formula & space group & system & method & remark & result \\
\hline
Tb2O2S & P-3m1 & at 600 K & r2SCAN & - & lattice thermal conductivity (k$_{L}$) 7.2 W/m-K; isotopically pure lattice thermal conductivity 7.2 W/m-K; lattice thermal conductivity at a grain size of 100 nm 4.9 W/m-K; thermal diffusivity of the lattice 3.0 mm²/s; constant-volume heat capacity 2.38 MJ/(m³ K); mode-heat-capacity-weighted average anharmonic linewidth as a percentage of frequency 2.5 \\
Th$_{2}$C$_{2}$Bi & C2/c & - & r2SCAN & - & density ρ 10.19 g/cm^3; energy above the lowest-energy combination of other phases -67 meV atom⁻¹; cohesive energy (E$_{coh}$) 6.49 eV per atom; total DOS at the Fermi energy 0.20 per eV per atom \\
Cs$_{2}$NpS$_{2}$Cl$_{2}$ & I4/mmm & - & r2SCAN+rVV10 & - & cesium 5p occupation number per atom 6.0; normalized first moment of the occupied Cs 5p projected density of states about the VBM -7.95 eV; neptunium 6d occupation number per atom 2.3; neptunium 5f occupation number per atom 3.9; normalized first moment of the occupied Np 5f projected density of states about the VBM -0.94 eV; sulfur 3p occupation number per atom 4.7 \\
Na$_{2}$PbMnCl$_{6}$ & R3 & - & r2SCAN+U+rVV10 & - & magnetic moment 0.0 μ_B/atom \\
2H-MoS$_{2}$ & P6$_{3}$/mmc & - & HSE06 & - & theoretical energy band gap 1.5 eV \\
RbAg$_{2}$AsO$_{4}$ & I$\bar{4}$2m & - & r2SCAN & - & mean atomic volume 16 Å3/atom \\
CuSiP$_{2}$ & I$\bar{4}$2d & - & r2SCAN & - & unscreened free-carrier plasma energy ħω_p 3.93 eV; minimum unscreened plasma energy over polarizations 3.80 eV; lowest plasmon excitation energy 1.98 eV; spectral width of the transmission window above the plasmon 0.00 eV; quasi-static Q$_{LSPR}$ (−ε$_{1}$/ε$_{2}$) at 633 nm 0.14; total solar absorptance of an opaque surface 55 % \\
CoMn$_{2}$O$_{6}$ & P$\bar{3}$1m & - & r2SCAN+U+rVV10 & - & absolute difference between majority- and minority-spin VBM energies 0.13 eV; absolute difference between majority- and minority-spin CBM energies 0.15 eV \\
Pb4SeBr6 & Imm2 & - & r2SCAN+rVV10 & - & mean Bader effective charge Q$_{B}$ of Pb 1.16 e; mean Bader effective charge Q$_{B}$ of Se -0.88 e; mean Bader effective charge Q$_{B}$ of Br -0.63 e \\
BiIrO3 & Pc & - & r2SCAN+rVV10 & - & magnetic moment 0.0 μ_B/atom \\
Y$_{2}$Hf$_{2}$O$_{5}$Se$_{2}$ & I4/mmm & promethium substitutional on yttrium (Pm$_{\mathrm{Y}}$), growth conditions most conducive to defect formation & r2SCAN with HSE06 band edges & - & defect formation enthalpy with the Fermi energy at midgap -0.03 eV \\
AgScCl$_{4}$ & C2/m & - & r2SCAN & - & E$_{g}$ (r2SCAN, no SOC) 1.98 eV \\
TaV$_{5}$Mo$_{6}$ & Immm & - & r2SCAN & - & electronic DOS at the Fermi energy 0.64 per eV per atom \\
Ti3MnC2 & P6_3/mmc & - & r2SCAN & - & max. atomic moment 3.89 μB; net magnetization 0.00 T; magnitude of the spin polarization at the Fermi level 0.00 %; ferromagnetic stabilization energy relative to the lowest competing magnetic order -27 meV per magnetic atom \\
TlAl(BO$_{3}$)$_{2}$ & R$\bar{3}$ & - & r2SCAN & - & m$_{n}$* parallel to the (001) plane 0.69 m₀; electron mass parallel to the c-axis 1.5 m₀ \\
CaBi2IrO8 & Cmmm & - & r2SCAN & - & logarithmic volume derivative of the magnetic moment 3.97; bulk modulus −V(∂P/∂V) 105 GPa \\
NiPt & P4/nmm & - & r2SCAN with spin–orbit coupling & - & orbital magnetic moment of nickel with spins along c 0.038 μB \\
SrSb$_{2}$S$_{4}$ & P2$_{1}$/c & - & r2SCAN+rVV10 & - & formation enthalpy -1.0 eV per atom \\
ICl3 & P21/c & interstitial H & r2SCAN+rVV10 with HSE06 band edges & - & unpaired electron count at charge +1 0.00; unpaired electron count at charge 0 1; unpaired electron count at charge -1 0.00 \\
InMoO$_{4}$F & C2/m & holes & r2SCAN with spin–orbit coupling & The holes are so heavy that they may hop rather than move in bands, which the calculation assumes & Seebeck coefficient S at T = 300 K and doping concentration 1e+18 cm⁻³ 758 μV K⁻¹; Seebeck coefficient S at T = 300 K and doping concentration 1e+19 cm⁻³ 560 μV K⁻¹; Seebeck coefficient S at T = 300 K and doping concentration 1e+20 cm⁻³ 362 μV K⁻¹; Seebeck coefficient S at T = 300 K and doping concentration 1e+21 cm⁻³ 171 μV K⁻¹ \\
TlPa$_{3}$O$_{8}$ & R$\bar{3}$m & - & r2SCAN+rVV10 & - & incompressibility 119 GPa \\
C$_{14}$H$_{11}$ClO$_{2}$ & P$\bar{1}$ & - & r2SCAN with spin–orbit coupling & - & SOC-induced valence-band spin splitting 0.00 meV; coefficient α of the SOC-induced valence-band spin splitting 0.00 eV Å; energy separation of the spin-split conduction bands 0.00 meV; CB spin-splitting coefficient α 0.00 eV Å \\
Sb$_{2}$Te$_{3}$ & Pnma & temperature: 600, bands: hse06, carriers: electrons, doping: 19 & phonons at Γ and the response to a field (r2SCAN+rVV10) & - & ε$_{static}$ as supplied to AMSET 97.2; effective polar-optical-phonon (POP) energy 15 meV \\
C$_{5}$H$_{9}$NO$_{3}$S & P$\bar{1}$ & - & HSE06 & - & theoretical E$_{g}$ (direct) 3.88 eV; theoretical energy gap including spin-orbit interaction 3.76 eV \\